Simulation summary

Q: What does PBEsol give for cubic Li2AgSb in F-43m?
A: The cell volume V is 281.1 Å³ and the number of atoms in the cell is 16.

Task: estimate the PBEsol result for Fe3Ge in Pm-3m.
Answer: cell volume V 46.03 Å³, number of atoms in the cell 4 and volume per atom 11.51 Å³

Q: What does r2SCAN+rVV10 give for triclinic Ag24IrP7Te32 in P1?
A: The cell volume V is 1843 Å³, the number of atoms in the cell is 64 and the volume per atom is 28.80 Å³.

Task: estimate the MACE-MPA-0 (machine-learned potential) result for tetragonal ordered La2Cu4GeSb2.5P0.5 in I-42m.
Answer: cell volume V (40 atoms) 823.5 Å³

Task: estimate the PET-MAD-S 1.6 (machine-learned potential) result for LiBeAs in P4/nmm.
Answer: cell volume V 86.07 Å³ and number of formula units Z 2

Q: What does rVV10 give for D023 HfAl3?
A: The cell volume V (Z = 4) is 275.4 Å³.

Q: What does GFN1-xTB (tight binding) give for trigonal ordered WS0.5Se1.5 in P3m1?
A: The cell volume V is 109.9 Å³ and the number of atoms in the cell is 6.

Q: What does SevenNet-0 (machine-learned potential) give for tetragonal ordered Hf0.5Zr0.5NbO4 in P-4m2?
A: The cell volume V (12 atoms) is 135.9 Å³.

Q: What does PBEsol give for monoclinic Pd2Au3Ag2Si3 in P2/m?
A: The cell volume V (Z = 1) is 164.4 Å³ and the volume per atom is 16.44 Å³.

Task: estimate the PBEsol result for V4CrCo3 in P4/mmm.
Answer: cell volume V (Z = 1) 93.40 Å³

Q: What does r2SCAN+U give for triclinic NiV2O6 in P-1?
A: The cell volume V (Z = 3) is 293.5 Å³.

Task: estimate the PET-OMat-S (machine-learned potential) result for BaMnGe2 in I4/mmm.
Answer: cell volume V 393.8 Å³ and number of atoms in the cell 16

Task: estimate the r2SCAN result for tetragonal Mn3Co4Ga in P4/mmm.
Answer: cell volume V 91.57 Å³ and number of atoms in the cell 8

Task: estimate the r2SCAN result for orthorhombic Zr3CN2 in Immm.
Answer: cell volume V 149.0 Å³ and number of atoms in the cell 12

Q: What does r2SCAN give for rhombohedral NiCr2GeO6 in R3?
A: The cell volume V (hexagonal axes) is 288.6 Å³ and the number of formula units Z is 3.

Q: What does r2SCAN give for tetragonal HfFeGe in I4/mmm?
A: The cell volume V (12 atoms) is 190.9 Å³.

Task: estimate the MS-PBEl result for tetragonal MgLu2SiO6 in I4/m.
Answer: cell volume V 202.2 Å³ and number of formula units Z 2

Q: What does r2SCAN+D3(BJ) give for monoclinic ordered Cd0.5Hg0.5Te in Cm?
A: The cell volume V (8 atoms) is 277.7 Å³.

Task: estimate the PET-OMAD-S (machine-learned potential) result for hcp Na.
Answer: cell volume V (2 atoms) 72.84 Å³

Task: estimate the MACE-MPA-0 (machine-learned potential) result for trigonal ordered PbHgS1.75Se0.25 in P3m1.
Answer: cell volume V 513.6 Å³ and number of atoms in the cell 16

Q: What does r2SCAN+rVV10 give for monoclinic Ag2TiTe3 in P21/m?
A: The cell volume V (Z = 2) is 323.8 Å³.

Q: What does PBEsol give for tetragonal Ba2TaSnO6 in P4/mmm?
A: The cell volume V is 278.1 Å³ and the number of atoms in the cell is 20.

Task: estimate the PET-OMat-S (machine-learned potential) result for NbNi4 in R-3m.
Answer: cell volume V (hexagonal axes, 15 atoms) 187.6 Å³

Q: What does r2SCAN give for cubic BaCaZnIn in F-43m?
A: The cell volume V is 508.7 Å³ and the number of formula units Z is 4.

Task: estimate the PET-OMat-S (machine-learned potential) result for filled skutterudite CaFe4Sb12.
Answer: cell volume V (Z = 2) 775.7 Å³

Q: What does PBE give for BiSe in Fm-3m?
A: The cell volume V (Z = 4) is 233.9 Å³ and the volume per atom is 29.24 Å³.

Q: What does PET-MAD-S 1.6+D3(BJ) (machine-learned potential) give for tetragonal ZrO2?
A: The cell volume V is 67.14 Å³, the number of atoms in the cell is 6 and the volume per atom is 11.19 Å³.

Task: estimate the PET-OMAD-S (machine-learned potential) result for Sn4P7N in R3.
Answer: cell volume V (hexagonal axes, Z = 3) 706.5 Å³

Task: estimate the PBEsol result for ZrTiMoN3 in P312.
Answer: cell volume V (Z = 2) 125.3 Å³

Task: estimate the r2SCAN result for rhombohedral Zr2GeSb in R-3m.
Answer: cell volume V (hexagonal axes) 272.0 Å³ and number of formula units Z 3

Task: estimate the r2SCAN+rVV10 result for monoclinic NaMgSbS3 in P21/m.
Answer: cell volume V (Z = 2) 249.1 Å³ and volume per atom 20.76 Å³

Task: estimate the LDA result for cubic RuWMo2 in Fm-3m.
Answer: cell volume V 235.3 Å³ and number of atoms in the cell 16